Calculated properties

According to r2SCAN meta-GGA, Ca6Mg2N (Fm-3m, #225) has a colour CIELAB (L*) of 78, a colour CIELAB (a*) of 1, a colour CIELAB (b*) of 5 and a colour CIELAB (C*) of 5.
At the r²SCAN+rVV10 level, Sc5ZrSb6 (C2/m) shows a colour CIELAB (L*) of 72, a colour CIELAB (a*) of 1, a colour CIELAB (b*) of 0.00 and a colour CIELAB (C*) of 1.
According to r2SCAN meta-GGA, Sc3Hf4N8 (C2/m, #12) has a colour CIELAB (L*) of 54, a colour CIELAB (a*) of -3, a colour CIELAB (b*) of -9 and a colour CIELAB (C*) of 10.
According to r2SCAN meta-GGA, Ti3Ir5 (Cmmm, #65) has a colour CIELAB (L*) of 81, a colour CIELAB (a*) of -1, a colour CIELAB (b*) of -2 and a colour CIELAB (C*) of 2.
At the r2SCAN meta-GGA level, Hf3Ru (Immm) shows a colour CIELAB (L*) of 78, a colour CIELAB (a*) of 0.00, a colour CIELAB (b*) of 2 and a colour CIELAB (C*) of 2.
At the r2SCAN meta-GGA level, Zr2PdSi2 (C2/m, #12) shows a colour CIELAB (L*) of 76, a colour CIELAB (a*) of 0.00, a colour CIELAB (b*) of 5 and a colour CIELAB (C*) of 5.
According to r2SCAN meta-GGA, Ni2PtZn4 (I4/mmm, #139) has a colour CIELAB (L*) of 83, a colour CIELAB (a*) of 1, a colour CIELAB (b*) of 14 and a colour CIELAB (C*) of 14.
According to r2SCAN meta-GGA, SrCaSbF2 (I4mm) has a colour CIELAB (L*) of 81, a colour CIELAB (a*) of -13, a colour CIELAB (b*) of 63 and a colour CIELAB (C*) of 65.
According to r2SCAN meta-GGA, YbSi2 (P6/mmm) has a colour CIELAB (L*) of 87, a colour CIELAB (a*) of -2, a colour CIELAB (b*) of 12 and a colour CIELAB (C*) of 12.
At the r2SCAN meta-GGA level, TiVSnC (P-3m1) shows a colour CIELAB (L*) of 73, a colour CIELAB (a*) of 1, a colour CIELAB (b*) of -1 and a colour CIELAB (C*) of 2.
At the r2SCAN meta-GGA level, Ba2SrRuO6 (Fm-3m, #225) shows a colour CIELAB (L*) of 54, a colour CIELAB (a*) of 5, a colour CIELAB (b*) of -10 and a colour CIELAB (C*) of 12.
According to r2SCAN meta-GGA, Sr2Pd4AgSb3 (P-4m2, #115) has a colour CIELAB (L*) of 75, a colour CIELAB (a*) of 4, a colour CIELAB (b*) of 10 and a colour CIELAB (C*) of 11.
At the r2SCAN meta-GGA level, Tb2Pd2Pb (P4/mbm, #127) shows a colour CIELAB (L*) of 75, a colour CIELAB (a*) of 3, a colour CIELAB (b*) of -3 and a colour CIELAB (C*) of 4.
According to r2SCAN meta-GGA, La2NiIrZn4 (Amm2, #38) has a colour CIELAB (L*) of 78, a colour CIELAB (a*) of -2, a colour CIELAB (b*) of 0.00 and a colour CIELAB (C*) of 2.
At the r2SCAN meta-GGA level, LaScPd2Ge2 (P-3m1, #164) shows a colour CIELAB (L*) of 70, a colour CIELAB (a*) of 1, a colour CIELAB (b*) of -4 and a colour CIELAB (C*) of 4.
According to r2SCAN meta-GGA, Mg2Pd4InSn (R-3m, #166) has a colour CIELAB (L*) of 77, a colour CIELAB (a*) of 17, a colour CIELAB (b*) of 35 and a colour CIELAB (C*) of 39.
At the r2SCAN meta-GGA level, Li6HgSn (R-3m, #166) shows a colour CIELAB (L*) of 83, a colour CIELAB (a*) of -7, a colour CIELAB (b*) of 40 and a colour CIELAB (C*) of 41.
According to r2SCAN meta-GGA, Pd2ZrGe (Cmcm, #63) has a colour CIELAB (L*) of 78, a colour CIELAB (a*) of -3, a colour CIELAB (b*) of 4 and a colour CIELAB (C*) of 5.
According to r2SCAN meta-GGA, LiBaRh2As2 (P-3m1, #164) has a colour CIELAB (L*) of 75, a colour CIELAB (a*) of -4, a colour CIELAB (b*) of 11 and a colour CIELAB (C*) of 12.
According to r²SCAN+rVV10, CuSbAsTe (R-3m, #166) has a colour CIELAB (L*) of 63, a colour CIELAB (a*) of 8, a colour CIELAB (b*) of -6 and a colour CIELAB (C*) of 10.
At the r2SCAN meta-GGA level, Y2Au3Ga (Pmm2, #25) shows a colour CIELAB (L*) of 77, a colour CIELAB (a*) of 1, a colour CIELAB (b*) of 10 and a colour CIELAB (C*) of 10.
At the r2SCAN meta-GGA level, Er6Ni2Ga (Immm) shows a colour CIELAB (L*) of 79, a colour CIELAB (a*) of 0.00, a colour CIELAB (b*) of 5 and a colour CIELAB (C*) of 5.
At the r2SCAN meta-GGA level, Mg3IrSi3 (C2/m, #12) shows a colour CIELAB (L*) of 75, a colour CIELAB (a*) of 0.00, a colour CIELAB (b*) of -2 and a colour CIELAB (C*) of 2.
According to r2SCAN meta-GGA, ε-Fe2C (P-31m, #162) has a colour CIELAB (L*) of 76, a colour CIELAB (a*) of 3, a colour CIELAB (b*) of 1 and a colour CIELAB (C*) of 3.
According to r2SCAN meta-GGA, Ba2Co2Ge2C (P-1, #2) has a colour CIELAB (L*) of 70, a colour CIELAB (a*) of 1, a colour CIELAB (b*) of 3 and a colour CIELAB (C*) of 4.
According to r2SCAN meta-GGA, La2Pt3Ga4Al (P-4m2, #115) has a colour CIELAB (L*) of 77, a colour CIELAB (a*) of 2, a colour CIELAB (b*) of 3 and a colour CIELAB (C*) of 3.
At the r2SCAN meta-GGA level, Mg2Ir2Al (Immm, #71) shows a colour CIELAB (L*) of 79, a colour CIELAB (a*) of 0.00, a colour CIELAB (b*) of 4 and a colour CIELAB (C*) of 4.
According to r2SCAN meta-GGA, SrAu4Si2 (Cmmm, #65) has a colour CIELAB (L*) of 76, a colour CIELAB (a*) of 1, a colour CIELAB (b*) of -4 and a colour CIELAB (C*) of 4.
According to r2SCAN meta-GGA, Ca2HfTaAs4 (P2/m) has a colour CIELAB (L*) of 67, a colour CIELAB (a*) of 1, a colour CIELAB (b*) of 7 and a colour CIELAB (C*) of 7.
At the r2SCAN meta-GGA level, Sc4Zr5 (I4/mmm, #139) shows a colour CIELAB (L*) of 78, a colour CIELAB (a*) of 4, a colour CIELAB (b*) of 2 and a colour CIELAB (C*) of 5.
At the r2SCAN meta-GGA level, Mg3Ag7Zn2 (I4/mmm, #139) shows a colour CIELAB (L*) of 86, a colour CIELAB (a*) of 5, a colour CIELAB (b*) of 0.00 and a colour CIELAB (C*) of 5.
According to r2SCAN meta-GGA, MgTiNiZn (F-43m) has a colour CIELAB (L*) of 77, a colour CIELAB (a*) of -4, a colour CIELAB (b*) of 1 and a colour CIELAB (C*) of 4.